* Sr4O4Se3 in Pm, No. 6: r2SCAN dE_g/dP 32.0 meV/GPa, calculated dE_g/d ln V -1.61 eV, calculated slope of the minimum direct gap vs. ln(V/V0) -1.78 eV, bulk modulus 50.3 GPa
* CsAtF2 in R-3m, No. 166: r2SCAN dE_g/dP -60.8 meV/GPa, calculated dE_g/d ln V 0.83 eV, calculated slope of the minimum direct gap vs. ln(V/V0) 0.72 eV, bulk modulus 13.6 GPa
* fcc Kr: r²SCAN+rVV10 dE_g/dP 111 meV/GPa, calculated dE_g/d ln V -0.49 eV, calculated slope of the minimum direct gap vs. ln(V/V0) -0.49 eV, bulk modulus 4.4 GPa; vs lab value: bulk modulus = 3.45 GPa (solid, 0 K)
* B6O in R-3m: r2SCAN dE_g/dP 11.7 meV/GPa, calculated dE_g/d ln V -2.74 eV, calculated slope of the minimum direct gap vs. ln(V/V0) -2.74 eV, bulk modulus 234 GPa; vs lab value: bulk modulus = 181 GPa
* YS2 in C2/m, No. 12: r2SCAN dE_g/dP -25.1 meV/GPa, calculated dE_g/d ln V 1.87 eV, calculated slope of the minimum direct gap vs. ln(V/V0) 1.09 eV, bulk modulus 74.3 GPa
* V2CdCs2O6Cl2 in Cm, No. 8: r2SCAN dE_g/dP 18.3 meV/GPa, calculated dE_g/d ln V -0.41 eV, calculated slope of the minimum direct gap vs. ln(V/V0) -0.19 eV, bulk modulus 22.6 GPa
* SrMnGe in P4/nmm: r²SCAN+rVV10 dE_g/dP -40.8 meV/GPa, calculated dE_g/d ln V 1.98 eV, calculated slope of the minimum direct gap vs. ln(V/V0) 1.89 eV, d ln M/d ln V 0.25, bulk modulus 48.5 GPa
* ZrAg2Se2S in C2/m, No. 12: r2SCAN dE_g/dP -47.2 meV/GPa, calculated dE_g/d ln V 1.66 eV, calculated slope of the minimum direct gap vs. ln(V/V0) 1.60 eV, bulk modulus 35.2 GPa
* VP2O7 in P21: r²SCAN+U dE_g/dP 11.1 meV/GPa, calculated dE_g/d ln V -0.65 eV, calculated slope of the minimum direct gap vs. ln(V/V0) -0.74 eV, d ln M/d ln V 0.28, bulk modulus 58.1 GPa
* CrCu2Rb2S4 in P42/mcm, No. 132: r2SCAN dE_g/dP -60.8 meV/GPa, calculated dE_g/d ln V 2.12 eV, calculated slope of the minimum direct gap vs. ln(V/V0) 1.33 eV, d ln M/d ln V 0.25, bulk modulus 34.9 GPa
* SrKAs in Pnma, No. 62: r²SCAN+rVV10 dE_g/dP 156 meV/GPa, calculated dE_g/d ln V -3.90 eV, calculated slope of the minimum direct gap vs. ln(V/V0) -3.90 eV, bulk modulus 24.9 GPa
* PbSb2O6-type CaSb2O6 in P-31m, No. 162: r2SCAN dE_g/dP 38.9 meV/GPa, calculated dE_g/d ln V -3.77 eV, calculated slope of the minimum direct gap vs. ln(V/V0) -2.77 eV, bulk modulus 96.9 GPa
* MgInAlTe4 in I-4: r²SCAN+rVV10 dE_g/dP -75.7 meV/GPa, calculated dE_g/d ln V 2.27 eV, bulk modulus 29.9 GPa
* K2Mn3V2O11C in P63/m, No. 176: r²SCAN+U dE_g/dP -56.4 meV/GPa, calculated dE_g/d ln V 4.25 eV, calculated slope of the minimum direct gap vs. ln(V/V0) 4.25 eV, d ln M/d ln V 0.10, bulk modulus 75.4 GPa
* Rb4H2S in I41/amd, No. 141: r²SCAN+rVV10 dE_g/dP 90.4 meV/GPa, calculated dE_g/d ln V -1.38 eV, calculated slope of the minimum direct gap vs. ln(V/V0) -1.54 eV, bulk modulus 15.3 GPa
* ordered ZnTe0.25Se0.75 in P-43m, No. 215: r²SCAN+rVV10 dE_g/dP 43.7 meV/GPa, calculated dE_g/d ln V -2.76 eV, calculated slope of the minimum direct gap vs. ln(V/V0) -2.76 eV, bulk modulus 63.1 GPa
* Zr3O3N2 in Cm, No. 8: r2SCAN dE_g/dP 4.4 meV/GPa, calculated dE_g/d ln V -0.83 eV, bulk modulus 188 GPa
* C22H32N2NiO10 in P1, No. 1: r²SCAN+rVV10 dE_g/dP 31.3 meV/GPa, calculated dE_g/d ln V -0.51 eV, calculated slope of the minimum direct gap vs. ln(V/V0) -1.15 eV, bulk modulus 16.2 GPa
* NiAl2S4 in P4122: r2SCAN dE_g/dP -17.9 meV/GPa, calculated dE_g/d ln V 1.80 eV, calculated slope of the minimum direct gap vs. ln(V/V0) 2.00 eV, d ln M/d ln V 0.07, bulk modulus 101 GPa
* Zr3Sr4O10 in Pbca, No. 61: r2SCAN dE_g/dP 20.0 meV/GPa, calculated dE_g/d ln V -2.87 eV, calculated slope of the minimum direct gap vs. ln(V/V0) -3.00 eV, bulk modulus 144 GPa
* Cu4Tm2Rb3Br13 in Pn-3, No. 201: r²SCAN+rVV10 (remark: 4f levels left out) dE_g/dP 124 meV/GPa, calculated dE_g/d ln V -3.28 eV, calculated slope of the minimum direct gap vs. ln(V/V0) -3.28 eV, bulk modulus 26.4 GPa
* C12H20N2O2 in C2/c: r²SCAN+rVV10 dE_g/dP -30.2 meV/GPa, calculated dE_g/d ln V 0.34 eV, calculated slope of the minimum direct gap vs. ln(V/V0) 0.02 eV, d ln M/d ln V -0.01, bulk modulus 11.1 GPa
* RbBa2(N3)5 in P2/c: r2SCAN dE_g/dP -14.9 meV/GPa, calculated dE_g/d ln V 0.48 eV, calculated slope of the minimum direct gap vs. ln(V/V0) 0.42 eV, bulk modulus 32.5 GPa
* YZn3P3 in P63/mmc: r2SCAN dE_g/dP -28.2 meV/GPa, calculated dE_g/d ln V 2.34 eV, calculated slope of the minimum direct gap vs. ln(V/V0) 0.10 eV, bulk modulus 82.9 GPa
* C4H8ClLiO2 in P212121: r²SCAN+rVV10 dE_g/dP 75.1 meV/GPa, calculated dE_g/d ln V -1.00 eV, calculated slope of the minimum direct gap vs. ln(V/V0) -0.82 eV, bulk modulus 13.3 GPa
* RhScF6 in R-3, No. 148: r2SCAN dE_g/dP 28.7 meV/GPa, calculated dE_g/d ln V -0.65 eV, calculated slope of the minimum direct gap vs. ln(V/V0) -1.23 eV, bulk modulus 22.5 GPa
* SnSrO3 in C2/c, No. 15: r2SCAN dE_g/dP 46.7 meV/GPa, calculated dE_g/d ln V -5.18 eV, calculated slope of the minimum direct gap vs. ln(V/V0) -5.39 eV, bulk modulus 111 GPa
* WCoO3F2 in Cmcm, No. 63: r²SCAN+U dE_g/dP -21.8 meV/GPa, calculated dE_g/d ln V 2.24 eV, calculated slope of the minimum direct gap vs. ln(V/V0) 2.28 eV, d ln M/d ln V 0.03, bulk modulus 103 GPa
* CrSeS in P-3m1: r²SCAN+rVV10 dE_g/dP -85.0 meV/GPa, calculated dE_g/d ln V 2.58 eV, calculated slope of the minimum direct gap vs. ln(V/V0) 0.29 eV, d ln M/d ln V 0.68, bulk modulus 30.3 GPa
* RhTe6Br3 in R-3c, No. 167: r²SCAN+rVV10 dE_g/dP -60.7 meV/GPa, calculated dE_g/d ln V 1.39 eV, calculated slope of the minimum direct gap vs. ln(V/V0) 0.35 eV, bulk modulus 22.9 GPa
* FeCsS2 in Immm, No. 71: r²SCAN+rVV10 dE_g/dP -16.6 meV/GPa, calculated dE_g/d ln V 0.32 eV, calculated slope of the minimum direct gap vs. ln(V/V0) 0.33 eV, d ln M/d ln V 0.19, bulk modulus 19.5 GPa
* PtSrBaO3 in C2/m, No. 12: r2SCAN dE_g/dP 5.9 meV/GPa, calculated dE_g/d ln V -0.59 eV, calculated slope of the minimum direct gap vs. ln(V/V0) 0.96 eV, bulk modulus 100 GPa